PET-OMat-S (machine-learned potential) gives monoclinic Sn2CoCu3Ag2 (space group Pm) a volume of 15.8 Å³ per atom.
r2SCAN predicts that hexagonal AgAlO2 (silver aluminate) (space group P63/mmc) has a rms displacement at 298 K (Ag, c) of 0.062 Å, a rms displacement at 298 K (Ag, perpendicular to c) of 0.083 Å, a rms displacement at 298 K (Al, c) of 0.066 Å, a rms displacement at 298 K (Al, perpendicular to c) of 0.059 Å, a rms displacement at 298 K (O, c) of 0.065 Å and a rms displacement at 298 K (O, perpendicular to c) of 0.067 Å.
PBEsol predicts that orthorhombic MgCa2AsSb (space group Cmc21) (under 6 GPa) (remark: without LO-TO splitting) has a top optical phonon of 324 cm⁻¹.
r2SCAN predicts that monoclinic Ag5Cu2La5 (space group C2/m) has a states at the Fermi level per eV per atom of its element (La 5d) of 1.21, a states at the Fermi level per eV per atom of its element (La 4f) of 0.12, a states at the Fermi level per eV per atom of its element (Cu 3d) of 0.054 and a states at the Fermi level per eV per atom of its element (Ag 4d) of 0.049.
GW (G0W0@r2SCAN) predicts that monoclinic Fe2P2O7 (ferrous pyrophosphate) (space group C2/m) (remark: doubtful: this method may have relaxed the cell to another structure than the given one) has a calculated band gap of 2.69 eV.
HSE06 predicts that cubic FeNa6H8 (space group Fm-3m) has a calculated least direct gap of 2.60 eV and a calculated band gap with spin-orbit coupling of 2.58 eV.
LDA gives C8H10Se4 (space group P21) a mean electron mass of 3.81 electron masses.
HSE06 gives orthorhombic InLiRb2P2 (space group Ibam) a calculated band gap of 1.94 eV.
r2SCAN predicts that rhombohedral Al3IrSc2 (space group R-3m) has a field gradient Vzz (Sc) of 0.31 ×10²¹ V/m², a field gradient's asymmetry (Sc) of 0.00, a quadrupole coupling size (Sc) of 1.64 MHz, a highest NQR line (Sc) of 0.351 MHz, a field gradient Vzz (Al) of -1.68 ×10²¹ V/m² and a field gradient's asymmetry (Al) of 0.10.
PBEsol predicts that InGa4Sb5 (space group I-4m2) has a lowest optical phonon at the zone centre (negative if imaginary) of 36.45 cm⁻¹.
rVV10 gives hexagonal Mo5Ge3 (space group P63/mcm) an energy of formation of 0.06 eV per atom.
HSE06 with spin–orbit coupling predicts that holes in orthorhombic VMgCuO4 (space group Cmcm) has a highest power factor over relaxation time (300 K) of 30 ×10¹⁰ W/(m K² s), a highest power factor over relaxation time (600 K) of 45 ×10¹⁰ W/(m K² s) and a highest power factor over relaxation time (900 K) of 48 ×10¹⁰ W/(m K² s).
evGW@r2SCAN gives Li2CdTe2 (space group P21/m) (at 1.5 GPa) a calculated smallest direct gap of 2.146 eV.
r2SCAN predicts that tetragonal SnMgAg2Te4 (space group I-42m) has a density of 5.36 g/cm³, an energy above competing phases of 8 meV/atom and a cohesive energy of 2.85 eV/atom.
r2SCAN predicts that orthorhombic ZrLuGe4 (space group Amm2) has an electrons per atom (filled shells, Lu 5d) of 2.4, a band centre from the Fermi level (filled shells, Lu 5d) of -2.98 eV, an electrons per atom (filled shells, Lu 4f) of 14, a band centre from the Fermi level (filled shells, Lu 4f) of -4.74 eV, an electrons per atom (filled shells, Zr 4d) of 3.2 and a band centre from the Fermi level (filled shells, Zr 4d) of -2.44 eV.
r2SCAN gives rhombohedral ZnPdMgSr (space group R3m) an electrons per atom (filled shells, Pd 4d) of 9.7, a band centre from the Fermi level (filled shells, Pd 4d) of -3.10 eV, an electrons per atom (filled shells, Zn 3d) of 10 and a band centre from the Fermi level (filled shells, Zn 3d) of -7.51 eV.
r2SCAN with HSE06 band edges predicts that a beryllium atom occupying a boron lattice site (Be_B) in tetragonal Na8CsB21O36 (space group I-4) (2c site (0, 0.5, 0.25), most favorable growth conditions for this defect) (remark: further charges may be stable) has a formation energy with Fermi level at valence band top (charge 0) of 1.03 eV and a formation energy with Fermi level at valence band top (charge -1) of 3.15 eV.
r2SCAN gives CrAs4 (space group C2/c) a largest spin moment within a sphere of 2.58 μB.
r2SCAN predicts that Mg2Pd5Al (space group Pbam) has an interband ε2 (0.5 eV) of 35, an interband ε2 (0.75 eV) of 31, an interband ε2 (1 eV) of 43, an interband ε2 (1.25 eV) of 45, an interband ε2 (1.5 eV) of 38 and an interband ε2 (2 eV) of 17.
r2SCAN gives tetragonal HgCd(SCN)4 (CMTC) (space group I-4) an electron mass (in the ab plane) of 1.9 m_e and an electron mass (along c) of 2.8 m_e.
EAM (force field) predicts that orthorhombic Au7PtTi (space group Imm2) (remark: doubtful: it relaxed to a cell whose proportions differ from the given one's by over 8%) has a shear modulus (Hill average) of 26.28 GPa, a Young's modulus (Hill average) of 74.60 GPa, a Poisson's ratio (Hill average) of 0.419, a longitudinal speed of sound in a polycrystal of 3.274 km/s, a transverse speed of sound in a polycrystal of 1.221 km/s and an elastic Debye temperature of 160.6 K.
r2SCAN+rVV10 gives monoclinic Zn2MgBr6 (space group C2/c) an electron mass (at 2° from the normal to the bc plane) of 0.29 m_e and an electron mass (across that direction) of 0.35 m_e.
r2SCAN predicts that tetragonal Ga4Pb4GeS12 (space group P-421c) has a field gradient Vzz (Pb) of 16.6 ×10²¹ V/m², a field gradient's asymmetry (Pb) of 0.87, a field gradient Vzz (Ga) of -1.74 ×10²¹ V/m², a field gradient's asymmetry (Ga) of 0.43, a quadrupole coupling size (Ga) of 7.19 MHz and a highest NQR line (Ga) of 3.71 MHz.
PBEsol predicts that Pb6S3Se2Te (space group C2/m) has a bulk modulus of 54 GPa.